DFT results

## perovskite TaKO3
RPBE results
volume of the conventional unit cell: 66.70 Å³
number of formula units Z: 1

## WIn3N5 (space group P63/mmc)
r²SCAN results
volume of the conventional unit cell: 277.0 Å³
number of atoms in the cell: 18
volume per atom: 15.39 Å³

## CoIrSc2 (space group Fm-3m)
PBEsol results
unit cell volume: 248.0 Å³
number of formula units Z: 4
volume per atom: 15.50 Å³

## FeKS2 (space group Pbca)
r²SCAN results
unit cell volume: 1582 Å³
number of formula units Z: 16